- HfZr3P4 in P-3m1: DFT (PBEsol) cell volume (16 atoms) 287.6 Å³
- BaLu2O4 in Cmcm: DFT (r2SCAN) cell volume 420.0 Å³, number of formula units Z 4, volume per atom 15.00 Å³
- ZrSiO4 (zirconium orthosilicate) in P2_1: rigid-ion Morse (force field) cell volume (12 atoms) 210.2 Å³
- fcc metallic rhodium: vdW-DF2 cell volume 61.48 Å³, number of atoms in the cell 4